Simulation summary

Compound, Space group, Functional, net spin moment [Bohr magnetons per atom]
Zr6CrBi2, P-62m, r²SCAN, 0.31